Calculated properties

[r²SCAN] hexagonal Zn3PtY3Ge2 [P-62m, #189]: states at the Fermi level per eV per atom of its element (Y 4d) = 0.60, states at the Fermi level per eV per atom of its element (Pt 5d) = 0.13, states at the Fermi level per eV per atom of its element (Zn 3d) = 0.010, states at the Fermi level per eV per atom of its element (Ge 4s) = 0.005, states at the Fermi level per eV per atom of its element (Ge 4p) = 0.19
[r²SCAN] hexagonal Ag3Mg2Sr [P6/mmm, #191]: states at the Fermi level per eV per atom of its element (Sr 4d) = 0.71, states at the Fermi level per eV per atom of its element (Ag 4d) = 0.033
[r²SCAN] tetragonal Ru5Nb4Mg [P4/mmm, #123]: states at the Fermi level per eV per atom of its element (Nb 4d) = 0.97, states at the Fermi level per eV per atom of its element (Ru 4d) = 0.64
[r²SCAN] hexagonal FeHfSi [P-62m, #189]: states at the Fermi level per eV per atom of its element (Hf 5d) = 0.38, states at the Fermi level per eV per atom of its element (Fe 3d) = 0.49, states at the Fermi level per eV per atom of its element (Si 3p) = 0.15
[r2SCAN+U] orthorhombic CaCo2O10P2 [Fddd, #70]: states at the Fermi level per eV per atom of its element (Ca 3d) = 0.008, states at the Fermi level per eV per atom of its element (Co 3d) = 0.29, states at the Fermi level per eV per atom of its element (P 3p) = 0.004, states at the Fermi level per eV per atom of its element (O 2p) = 0.25
[r²SCAN] V12Rh3Pt [Pmmm]: states at the Fermi level per eV per atom of its element (V 3d) = 0.78, states at the Fermi level per eV per atom of its element (Rh 4d) = 0.31, states at the Fermi level per eV per atom of its element (Pt 5d) = 0.30
[r²SCAN] hexagonal Ir3Y7 [P63mc, #186]: states at the Fermi level per eV per atom of its element (Y 4d) = 0.65, states at the Fermi level per eV per atom of its element (Ir 5d) = 0.15
[r²SCAN] tetragonal SnRh2U2 [P4/mbm, #127]: states at the Fermi level per eV per atom of its element (U 6d) = 0.53, states at the Fermi level per eV per atom of its element (U 5f) = 1.47, states at the Fermi level per eV per atom of its element (Rh 4d) = 0.28, states at the Fermi level per eV per atom of its element (Sn 5s) = 0.032, states at the Fermi level per eV per atom of its element (Sn 5p) = 0.27
[r²SCAN] CuZn11Ga17 [Cm]: states at the Fermi level per eV per atom of its element (Cu 3d) = 0.089, states at the Fermi level per eV per atom of its element (Zn 3d) = 0.011, states at the Fermi level per eV per atom of its element (Ga 4s) = 0.10, states at the Fermi level per eV per atom of its element (Ga 4p) = 0.27
[r²SCAN] tetragonal Cu4Zr [I4/m, #87]: states at the Fermi level per eV per atom of its element (Zr 4d) = 1.07, states at the Fermi level per eV per atom of its element (Cu 3d) = 0.096
[r2SCAN+rVV10] cubic Bi3Ba4 [I-43d, #220]: states at the Fermi level per eV per atom of its element (Ba 5d) = 0.40, states at the Fermi level per eV per atom of its element (Bi 6s) = 0.009, states at the Fermi level per eV per atom of its element (Bi 6p) = 1.83
[r²SCAN] Mn3CoP4 [Pm]: states at the Fermi level per eV per atom of its element (Mn 3d) = 0.37, states at the Fermi level per eV per atom of its element (Co 3d) = 0.30, states at the Fermi level per eV per atom of its element (P 3p) = 0.070